Calculated properties

formula, space group, functional, remark, result
HgBeO2, I-42d, r2SCAN shifted to the HSE06 gap, -, "calculated offset of the absorption onset above the band gap 0.35 eV; energy at which direct absorption first reaches 10 per micrometre 2.44 eV; linear absorption coefficient (direct transitions, 589 nm) 7.0 per μm; limiting efficiency of a 0.5-micrometre-thick solar cell based on the direct absorption spectrum 21.1 %"
Cs2PdAs2, Cmcm, r2SCAN+rVV10 shifted to the HSE06 gap, -, "calculated offset of the absorption onset above the band gap 0.61 eV; energy at which direct absorption first reaches 10 per micrometre 2.13 eV; linear absorption coefficient (direct transitions, 589 nm) 7.7 per μm; limiting efficiency of a 0.5-micrometre-thick solar cell based on the direct absorption spectrum 15.1 %"
PmTeCl, P4/nmm, r2SCAN+rVV10 shifted to the HSE06 gap, 4f levels left out, "calculated offset of the absorption onset above the band gap 0.34 eV; energy at which direct absorption first reaches 10 per micrometre 2.70 eV; linear absorption coefficient (direct transitions, 589 nm) 2.8 per μm; limiting efficiency of a 0.5-micrometre-thick solar cell based on the direct absorption spectrum 23.5 %"
RbTlS5, Cm, r2SCAN+rVV10 shifted to the HSE06 gap, -, "calculated offset of the absorption onset above the band gap 0.33 eV; energy at which direct absorption first reaches 10 per micrometre 2.78 eV; linear absorption coefficient (direct transitions, 589 nm) 0.00 per μm; limiting efficiency of a 0.5-micrometre-thick solar cell based on the direct absorption spectrum 9.7 %"
AgHgSbSe2, P2_1/m, r2SCAN+rVV10 shifted to the HSE06 gap, -, "calculated offset of the absorption onset above the band gap 0.34 eV; energy at which direct absorption first reaches 10 per micrometre 1.05 eV; linear absorption coefficient (direct transitions, 589 nm) 34 per μm; limiting efficiency of a 0.5-micrometre-thick solar cell based on the direct absorption spectrum 8.9 %"
Cs3RbCu2F9, P-3m1, r2SCAN shifted to the HSE06 gap, -, "calculated offset of the absorption onset above the band gap 0.03 eV; energy at which direct absorption first reaches 10 per micrometre 0.90 eV; linear absorption coefficient (direct transitions, 589 nm) 0.055 per μm; limiting efficiency of a 0.5-micrometre-thick solar cell based on the direct absorption spectrum 16.2 %"
BaSn2S4, Pnma, r2SCAN+rVV10 shifted to the HSE06 gap, -, "calculated offset of the absorption onset above the band gap 0.21 eV; energy at which direct absorption first reaches 10 per micrometre 2.66 eV; linear absorption coefficient (direct transitions, 589 nm) 0.00 per μm; limiting efficiency of a 0.5-micrometre-thick solar cell based on the direct absorption spectrum 15.6 %"
KCoVSe3, P21/m, r2SCAN shifted to the HSE06 gap, -, "calculated offset of the absorption onset above the band gap 0.08 eV; energy at which direct absorption first reaches 10 per micrometre 1.30 eV; linear absorption coefficient (direct transitions, 589 nm) 35 per μm; limiting efficiency of a 0.5-micrometre-thick solar cell based on the direct absorption spectrum 29.4 %"
TlBiTeSe, R3m, r2SCAN+rVV10 shifted to the HSE06 gap, -, "calculated offset of the absorption onset above the band gap 0.47 eV; energy at which direct absorption first reaches 10 per micrometre 1.63 eV; linear absorption coefficient (direct transitions, 589 nm) 39 per μm; limiting efficiency of a 0.5-micrometre-thick solar cell based on the direct absorption spectrum 16.3 %"
C8H22I4N2Pb, P21/c, r2SCAN shifted to the HSE06 gap with spin–orbit coupling, -, "calculated offset of the absorption onset above the band gap 0.00 eV; energy at which direct absorption first reaches 10 per micrometre 2.87 eV; linear absorption coefficient (direct transitions, 589 nm) 2.4 per μm; limiting efficiency of a 0.5-micrometre-thick solar cell based on the direct absorption spectrum 20.1 %"
NaCaFe2Si4O12, P1, r2SCAN+U shifted to the HSE06 gap, -, "calculated offset of the absorption onset above the band gap 0.00 eV; linear absorption coefficient (direct transitions, 589 nm) 0.00 per μm; limiting efficiency of a 0.5-micrometre-thick solar cell based on the direct absorption spectrum 10.7 %"
Ba3BiRuIrO9, Cc, r2SCAN shifted to the HSE06 gap, -, "calculated offset of the absorption onset above the band gap 0.00 eV; energy at which direct absorption first reaches 10 per micrometre 1.68 eV; linear absorption coefficient (direct transitions, 589 nm) 11 per μm; limiting efficiency of a 0.5-micrometre-thick solar cell based on the direct absorption spectrum 31.6 %"
Bi2CrSe4Cl, C2/m, r2SCAN+rVV10 shifted to the HSE06 gap, -, "calculated offset of the absorption onset above the band gap 0.41 eV; energy at which direct absorption first reaches 10 per micrometre 2.14 eV; linear absorption coefficient (direct transitions, 589 nm) 8.2 per μm; limiting efficiency of a 0.5-micrometre-thick solar cell based on the direct absorption spectrum 22.1 %"
YInI4, C2/m, r2SCAN+rVV10 shifted to the HSE06 gap, -, "calculated offset of the absorption onset above the band gap 0.82 eV; energy at which direct absorption first reaches 10 per micrometre 3.26 eV; linear absorption coefficient (direct transitions, 589 nm) 0.28 per μm; limiting efficiency of a 0.5-micrometre-thick solar cell based on the direct absorption spectrum 8.8 %"
La6PtCl11, C2/m, r2SCAN+rVV10 shifted to the HSE06 gap, -, "calculated offset of the absorption onset above the band gap 0.52 eV; energy at which direct absorption first reaches 10 per micrometre 1.22 eV; linear absorption coefficient (direct transitions, 589 nm) 25 per μm; limiting efficiency of a 0.5-micrometre-thick solar cell based on the direct absorption spectrum 10.3 %"
RbLiMgPo2, I-4m2, r2SCAN shifted to the HSE06 gap with spin–orbit coupling, -, "calculated offset of the absorption onset above the band gap 0.10 eV; energy at which direct absorption first reaches 10 per micrometre 2.83 eV; linear absorption coefficient (direct transitions, 589 nm) 4.6 per μm; limiting efficiency of a 0.5-micrometre-thick solar cell based on the direct absorption spectrum 28.9 %"